First-principles data

## Sn$_2$CuAu$_2$Pd$_3$ [Pmm2]
SevenNet-0 (machine-learned potential) results
unit cell volume: 136.7 Å³
number of atoms in the cell: 8
volume per atom: 17.09 Å³

## Ti$_2$CoSe$_4$ [C2/m]
r2SCAN results
unit cell volume (Z = 2): 265.6 Å³

## Al$_2$FeRu [Fm$\bar{3}$m]
PBEsol results
unit cell volume: 199.7 Å³
number of formula units Z: 4

## ScCaCF [C2/m]
r2SCAN results
unit cell volume: 484.5 Å³
number of atoms in the cell: 32
volume per atom: 15.14 Å³

## Mo$_5$Cr$_3$Li$_4$O$_{16}$ [Cm]
r2SCAN+U results
unit cell volume: 597.0 Å³
number of atoms in the cell: 56
volume per atom: 10.66 Å³

## SnAlScZnN$_4$ [Pm]
PET-OMat-S (machine-learned potential) results
unit cell volume: 105.6 Å³
number of formula units Z: 1

## Mg$_2$BaSb$_2$ [P$\bar{3}$m1]
r2SCAN results
unit cell volume: 162.5 Å³
number of atoms in the cell: 5

## CsRbPb2F6 [Pm]
PET-MAD-S 1.6 (machine-learned potential) results
unit cell volume: 237.3 Å³
number of formula units Z: 1

## V$_3$MoO$_8$ [C2/m]
r2SCAN results
unit cell volume (Z = 2): 245.8 Å³

## Cs$_2$TeSe$_4$ [C2/m]
PBEsol results
unit cell volume: 483.0 Å³
number of atoms in the cell: 14

## CuPt-ordered GaInP$_2$ [R3m]
PBE results
unit cell volume (hexagonal axes): 283.5 Å³
number of formula units Z: 3
volume per atom: 23.63 Å³

## MoW$_3$S$_2$O$_6$ [Cm]
PET-MAD-S 1.6+D3(BJ) (machine-learned potential) results
unit cell volume: 318.7 Å³
number of formula units Z: 2
volume per atom: 13.28 Å³

## AlNi$_4$Mn$_3$ [R$\bar{3}$m]
r2SCAN results
unit cell volume (hexagonal axes): 293.5 Å³
number of atoms in the cell: 24

## SnPd$_2$Ca [C2/m]
MACE-MPA-0 (machine-learned potential) results
unit cell volume (Z = 2): 173.0 Å³

## TiSi$_3$O$_8$ [P3$_2$21]
HSE06 results
unit cell volume (Z = 3): 531.7 Å³
volume per atom: 14.77 Å³

## Cu$_5$Ni$_4$Co [C2/m]
EAM (force field) results
unit cell volume (20 atoms): 227.2 Å³

## Fe$_8$CrMnB$_4$Si$_2$ [I4/m]
PBEsol results
unit cell volume: 305.2 Å³
number of formula units Z: 2

## LiCs$_2$Br$_3$ [Pmmm]
r2SCAN+rVV10 results
unit cell volume (12 atoms): 433.1 Å³

## AgIrTi$_2$ [P4/mmm]
HISS+SOC results
unit cell volume (Z = 1): 62.68 Å³

## zinc-blende aluminum phosphide [F$\bar{4}$3m]
r2SCAN results
unit cell volume: 163.9 Å³
number of atoms in the cell: 8

## SrMgPdGe2 [I-4m2]
PBEsol results
unit cell volume (10 atoms): 203.1 Å³
volume per atom: 20.31 Å³

## Zn$_2$PdCaGe [Imm2]
PBEsol results
unit cell volume: 181.9 Å³
number of formula units Z: 2

## BaCu2FeS4 [I-42m]
r2SCAN results
unit cell volume: 335.4 Å³
number of formula units Z: 2

## Ga$_3$ZnAc [I4mm]
r2SCAN+rVV10 results
unit cell volume: 207.2 Å³
number of formula units Z: 2
volume per atom: 20.72 Å³

## NiCs$_2$C$_2$ [P$\bar{3}$m1]
r2SCAN+rVV10 results
unit cell volume: 133.3 Å³
number of formula units Z: 1
volume per atom: 26.66 Å³

## In$_5$NP$_2$As$_2$ [R3m]
GFN1-xTB (tight binding) results
unit cell volume (hexagonal axes): 751.3 Å³
number of formula units Z: 3

## InBPAs [Ima2]
PET-OMat-S (machine-learned potential) results
unit cell volume (Z = 8): 620.7 Å³

## Cu2GaAlO4 [P-3m1]
HSE06 results
unit cell volume: 83.76 Å³
number of atoms in the cell: 8
volume per atom: 10.47 Å³

## SnOsSc$_2$ [P4/mmm]
r2SCAN+rVV10 results
unit cell volume: 78.68 Å³
number of atoms in the cell: 4

## Ga$_2$S$_2$Te [Immm]
r2SCAN results
unit cell volume (Z = 2): 229.8 Å³
volume per atom: 22.98 Å³

## Ga$_3$In$_2$BP$_6$ [Pmm2]
GFN1-xTB (tight binding) results
unit cell volume: 259.5 Å³
number of atoms in the cell: 12
volume per atom: 21.63 Å³

## Pb3Zn2S2Te3 [Imm2]
LDA results
unit cell volume: 631.8 Å³
number of formula units Z: 2
volume per atom: 31.59 Å³